Simulation summary

compound, symmetry, system, method, remark, result
O1-NiO2, P-3m1, Cl on O's site, r²SCAN+rVV10 with HSE06 band edges, -, "E_ZPL (hole capture, initial charge 0) 1.67 eV; relaxation energy for hole capture in charge state 0 0.23 eV; mean phonon energy ħω for hole capture at q = 0 53 meV; lower bound on the electron–phonon coupling strength (Huang–Rhys S) for hole capture at defect charge 0 4.2; classical energy barrier for hole capture by multiphonon emission at charge 0 2.31 eV; free-to-bound emission peak (radiative hole capture, initial q = 0) 1.45 eV"
ordered ZnTe0.8S0.2, Imm2, "F substituting for Te (F_{Te}), 4d site at (0, 0.3, 0.29)", r²SCAN+rVV10 with HSE06 band edges, -, "zero-phonon transition energy for electron capture by the q = 0 defect 1.31 eV; lattice reorganization energy λ (e⁻ capture, initial q = 0) 0.62 eV; mean phonon energy ħω for electron capture at q = 0 18 meV; Huang–Rhys factor (lower bound) for electron capture in the 0 charge state 34.1; classical NMP barrier (e⁻ capture, initial charge state 0) 0.19 eV; vertical emission energy for radiative electron capture by the 0 state 0.69 eV"
CuAu-ordered AlCuS2, -, missing S atom (v_{S}), r²SCAN with HSE06 band edges, -, "E_ZPL (hole capture, initial charge -1) 1.74 eV; relaxation energy for hole capture in charge state -1 0.31 eV; mean phonon energy ħω for hole capture at q = -1 32 meV; lower bound on the electron–phonon coupling strength (Huang–Rhys S) for hole capture at defect charge -1 9.7; classical energy barrier for hole capture by multiphonon emission at charge -1 1.68 eV; free-to-bound emission peak (radiative hole capture, initial q = -1) 1.43 eV"
CuBi2KS4, Cmc2_1, "missing Bi atom (v_{Bi}), 4a position with (x, y, z) = (0, 0.35, 0.21)", r²SCAN with HSE06 band edges, further charges may be stable, "zero-phonon transition energy for electron capture by the q = -2 defect 1.02 eV; lattice reorganization energy λ (e⁻ capture, initial q = -2) 0.41 eV; mean phonon energy ħω for electron capture at q = -2 20 meV; Huang–Rhys factor (lower bound) for electron capture in the -2 charge state 20.1; classical NMP barrier (e⁻ capture, initial charge state -2) 0.23 eV; vertical emission energy for radiative electron capture by the -2 state 0.61 eV"
hexagonal TiZnO3, -, F substituting for O (F_{O}), r²SCAN with HSE06 band edges, further charges may be stable, "E_ZPL (hole capture, initial charge 0) 3.88 eV; relaxation energy for hole capture in charge state 0 0.84 eV; mean phonon energy ħω for hole capture at q = 0 68 meV; lower bound on the electron–phonon coupling strength (Huang–Rhys S) for hole capture at defect charge 0 12.4; classical energy barrier for hole capture by multiphonon emission at charge 0 2.74 eV; free-to-bound emission peak (radiative hole capture, initial q = 0) 3.04 eV"
VZnAgO4, I-4, Sr substituting for Ag (Sr_{Ag}), r²SCAN with HSE06 band edges, further charges may be stable, "E_ZPL (hole capture, initial charge 0) 2.92 eV; relaxation energy for hole capture in charge state 0 0.65 eV; mean phonon energy ħω for hole capture at q = 0 77 meV; lower bound on the electron–phonon coupling strength (Huang–Rhys S) for hole capture at defect charge 0 8.4; classical energy barrier for hole capture by multiphonon emission at charge 0 1.99 eV; free-to-bound emission peak (radiative hole capture, initial q = 0) 2.27 eV"
PbBaF6, R-3, S substituting for F (S_{F}), r²SCAN with HSE06 band edges, further charges may be stable, "E_ZPL (hole capture, initial charge -1) 4.11 eV; relaxation energy for hole capture in charge state -1 1.61 eV; mean phonon energy ħω for hole capture at q = -1 29 meV; lower bound on the electron–phonon coupling strength (Huang–Rhys S) for hole capture at defect charge -1 56.1; classical energy barrier for hole capture by multiphonon emission at charge -1 0.98 eV; free-to-bound emission peak (radiative hole capture, initial q = -1) 2.50 eV"
K4GeSe4, P-43n, "Sb substituting for Ge (Sb_{Ge}), Wyckoff 6c, x = 0.25, y = 0.5, z = 0", r²SCAN+rVV10 with HSE06 band edges, -, "zero-phonon transition energy for electron capture by the q = +1 defect 1.65 eV; lattice reorganization energy λ (e⁻ capture, initial q = +1) 0.69 eV; mean phonon energy ħω for electron capture at q = +1 27 meV; Huang–Rhys factor (lower bound) for electron capture in the +1 charge state 26.1; classical NMP barrier (e⁻ capture, initial charge state +1) 0.33 eV; vertical emission energy for radiative electron capture by the +1 state 0.96 eV"
ScIn(BO3)2, R-3, V on Sc's site, r²SCAN with HSE06 band edges, further charges may be stable, zero-phonon transition energy for electron capture by the q = +1 defect 3.79 eV
In2BaO4, P2_1/m, "Ni substituting for In (Ni_{In}), Wyckoff 2e, x = 0.84, y = 0.25, z = 0.89", r²SCAN with HSE06 band edges, -, "E_ZPL (hole capture, initial charge -1) 2.17 eV; relaxation energy for hole capture in charge state -1 0.99 eV; mean phonon energy ħω for hole capture at q = -1 45 meV; lower bound on the electron–phonon coupling strength (Huang–Rhys S) for hole capture at defect charge -1 22.2; classical energy barrier for hole capture by multiphonon emission at charge -1 0.36 eV; free-to-bound emission peak (radiative hole capture, initial q = -1) 1.19 eV"
wollastonite-1A (CaSiO3), -, O self-interstitial (O_{i}), r²SCAN with HSE06 band edges, -, "E_ZPL (hole capture, initial charge -1) 3.57 eV; relaxation energy for hole capture in charge state -1 2.85 eV"
WCa3O6, P2_1/c, "Li substituting for Ca (Li_{Ca}), 2a position with (x, y, z) = (0, 0, 0)", r²SCAN with HSE06 band edges, further charges may be stable, "zero-phonon transition energy for electron capture by the q = 0 defect 3.52 eV; lattice reorganization energy λ (e⁻ capture, initial q = 0) 1.43 eV; mean phonon energy ħω for electron capture at q = 0 49 meV; Huang–Rhys factor (lower bound) for electron capture in the 0 charge state 29.4; classical NMP barrier (e⁻ capture, initial charge state 0) 0.76 eV; vertical emission energy for radiative electron capture by the 0 state 2.09 eV"